Simulation summary

crystal & symmetry & method & result \\
\hline
LaPd2P2 & I4/mmm & r²SCAN & modulus of elasticity in shear 57.4 GPa; modulus of elasticity 150 GPa; Poisson's ratio 0.31; ρ 7.79 g/cm³; hydrostatic bulk modulus 132 GPa; universal anisotropy 0.30 \\
Sn$_2$InCo$_3$ & P6/mmm & r²SCAN & modulus of elasticity in shear 65.6 GPa; modulus of elasticity 164 GPa; Poisson's ratio 0.25; ρ 8.53 g/cm³; hydrostatic bulk modulus 110 GPa; universal anisotropy 0.11 \\
PrPdP & P63/mmc & r²SCAN & modulus of elasticity in shear 51.4 GPa; modulus of elasticity 134 GPa; Poisson's ratio 0.30; ρ 7.48 g/cm³; hydrostatic bulk modulus 112 GPa; universal anisotropy 0.12 \\
Fe$_4$Sb & I4/mmm & r²SCAN & modulus of elasticity in shear 48 GPa; modulus of elasticity 129 GPa \\